| Crystal | Space group | Functional | Remark | Result |
|---|---|---|---|---|
| Sr₄Ni₄Sn₂Si₅Ge | Cm, monoclinic | PBEsol | - | unit-cell volume (32 atoms) 620.3 Å³ |
| B1 strontium monoxide | - | SevenNet-0 (machine-learned potential) | - | unit-cell volume (Z = 4) 141.3 Å³ |
| strontium thioaluminate | Fddd, orthorhombic | r2SCAN | - | unit-cell volume (Z = 32) 5264 Å³ |
| GeBiSbTe₄ | Pm, monoclinic | rev-vdW-DF2 | - | unit-cell volume (Z = 2) 446.6 Å³; volume per atom 31.90 Å³ |
| LiIrSn₄ | I4/mcm, tetragonal | r2SCAN | - | unit-cell volume (24 atoms) 499.7 Å³ |
| CaZn₃ | Pm-3m, cubic | HSEsol | - | unit-cell volume (Z = 1) 78.70 Å³ |
| elemental barium | Im-3m, cubic | r²SCAN+D4 | - | unit-cell volume 129.4 Å³; number of atoms in the cell 2 |
| Nb₃VAu₂ | P-1, triclinic | r²SCAN+rVV10 | - | unit-cell volume (12 atoms) 200.5 Å³; volume per atom 16.71 Å³ |
| LiBaAs | P-6m2, hexagonal | PBEsol | - | unit-cell volume (Z = 1) 78.52 Å³; volume per atom 26.17 Å³ |
| Ga₃AlO₆ | R3, rhombohedral | GFN1-xTB (tight binding) | - | unit-cell volume (hexagonal axes) 309.9 Å³; number of formula units Z 3 |
| HfZr₃N₄ | Pm-3m, cubic | PET-OMat-S (machine-learned potential) | - | unit-cell volume 96.08 Å³; number of atoms in the cell 8; volume per atom 12.01 Å³ |
| AlTa2W8 | C2/m | PBEsol | - | unit-cell volume 350.1 Å³; number of formula units Z 2; volume per atom 15.91 Å³ |
| BeHgZn₂Te₄ | I-4, tetragonal | PET-OMat-S (machine-learned potential) | - | unit-cell volume 468.1 Å³; number of formula units Z 2 |
| CoZrO₃ | R3c, rhombohedral | PBE+U | doubtful: the run may have ended in a false, metastable or unconverged electronic or spin state | unit-cell volume (hexagonal axes) 352.0 Å³; number of formula units Z 6 |
| Zn₃SSe₂ | P3m1, trigonal | HSE06 | - | unit-cell volume 265.0 Å³; number of formula units Z 2 |
| L21 TiNi₂Ga | - | vdW-DF-C09 | - | unit-cell volume 199.1 Å³; number of atoms in the cell 16 |